Simulation summary

NaNd(SO₄)₂ (No. 2), neutral Vac_Na center, Na-rich growth conditions by DFT (r2SCAN) => formation energy 5.88 eV
In6GaAlN8 (Cm), neutral N vacancy (site 3 of 8), 32-atom cell, from the pure elements by DFT-PBEsol => formation energy 2.75 eV
Ta₅NbC₆ (No. 164), neutral Vac_C center (site 2 of 3), supercell size: 48 atoms, reference: pure elements by r2SCAN-L (remark: doubtful: it includes the strain energy of another functional's geometry) => formation energy 0.81 eV
Pd₃Se₂ (No. 155), neutral Vac_Se center, 45-atom host supercell, Pd-rich regime by r2SCAN+SOC (remark: doubtful: it includes the strain energy of another functional's geometry) => formation energy 1.96 eV
LaPd₂GaGe (No. 129), neutral Cᵢ center, supercell size: 30 atoms, reference: pure elements by optB88-vdW (remark: doubtful: it includes the strain energy of another functional's geometry) => formation energy 2.52 eV
La₃Y₁₂Sc (No. 123), neutral Vac_Y center (site 1 of 5), supercell size: 32 atoms, reference: pure elements by PET-MAD-S 1.6 (machine-learned potential) => formation energy 1.65 eV
In₆NAs₅ (No. 156), neutral As_In center (site 6 of 6), supercell size: 36 atoms, reference: pure elements by r2SCAN+D3(BJ)+SOC (remark: doubtful: it includes the strain energy of another functional's geometry) => formation energy 1.86 eV
Ti3Cr3CN5 (P3m1), neutral N vacancy (site 4 of 5), 48-atom cell, from the pure elements by DFT (r2SCAN) (remark: not the ground state) => formation energy 2.28 eV
ScGaO3 (C2/c), neutral O vacancy, site 8f at 0.14 0.42 0.61, O-rich by DFT (r2SCAN) => formation energy 4.81 eV
TiRh₆Al₅ (No. 65), neutral Vac_Al center (site 1 of 3), supercell size: 36 atoms, reference: pure elements by r2SCAN+rVV10 (remark: doubtful: it includes the strain energy of another functional's geometry) => formation energy 2.22 eV
beta-erbium disilicate, neutral Vac_Si center, Si-rich growth conditions by DFT (r2SCAN) => formation energy 14.08 eV
Nb₂WTiC₄ (No. 160), neutral Vac_C center (next to 6 Nb), supercell size: 32 atoms, reference: pure elements by MACE-MPA-0 (machine-learned potential) => formation energy 0.05 eV